Computed values

Task: estimate the DFT-r2SCAN result for TiPdAu3 [Cm].
Answer: E_f -0.43 eV per atom

Task: estimate the DFT-r2SCAN result for RbPdIO6 [P312].
Answer: energy above the ground-state hull 0.0 meV atom⁻¹, cohesive energy 3.30 eV per atom, crystal density 4.66 g/cc and ΔEf with SOC -0.718 eV per atom

Task: estimate the r²SCAN+rVV10 result for amorphous In0.5Ge0.3Si0.2O1.75 (remark: a learned potential made the glass; this method failed its lab check; its conductivities tend to be low).
Answer: Allen-Feldman thermal conductivity at room temperature 0.632 W/(m·K) and thermal diffusivity (300 K) 0.277 mm²/s

Task: estimate the DFT-PBEsol result for PbSiAs2 [I-42d].
Answer: frequency of the lowest Γ-point optical mode (negative values denote imaginary frequencies) 32.11 cm⁻¹

Q: What does DFT-r2SCAN give for CuWO3F2 [P2_1/m]?
A: The energy above the ground-state hull is 0.0 meV atom⁻¹, the cohesive energy is 5.29 eV per atom, the crystal density is 6.23 g/cc and the ΔEf with SOC is -2.120 eV per atom.

Task: estimate the DFT-r2SCAN result for Mo7B2 [Pmmn].
Answer: net magnetization 0.00 μ_B/atom

Task: estimate the GW (G0W0 from r²SCAN) result for Cs2MnF6 [Fm-3m].
Answer: theoretical E_gap 7.05 eV

Task: estimate the DFT (LDA) result for Nb6Cd3Ag [Amm2] (remark: doubtful: it includes the strain energy of another functional's geometry).
Answer: E_f 0.10 eV per atom

Task: estimate the r²SCAN+rVV10 result for monoclinic Pt3Si(10-1)/trigonal Si3N4(10-10) (remark: this method failed a lab check: work of separation).
Answer: work of separation (WoS) 2.97 J/m2

Q: What does r²SCAN+rVV10 give for Zr3TiFe4H4 [Fmm2] (remark: doubtful)?
A: The net magnetization is 0.35 μ_B/atom.

Q: What does r²SCAN+rVV10 give for FrCeAgS3 [Cmcm]?
A: The main component Vzz of the EFG tensor at Fr is 17.7 ×10²¹ V/m², the Fr-site field-gradient asymmetry parameter is 0.20, the main component Vzz of the EFG tensor at Ag is -3.52 ×10²¹ V/m², the Ag-site field-gradient asymmetry parameter is 0.65, the main component Vzz of the EFG tensor at Ce is 7.84 ×10²¹ V/m² and the Ce-site field-gradient asymmetry parameter is 0.83.

Q: What does DFT-r2SCAN give for Li3AlSiO5 [Pna21]?
A: The stiffness coefficient c44 is 67.0 GPa, the stiffness coefficient c55 is 57.5 GPa and the stiffness coefficient c66 is 55.4 GPa.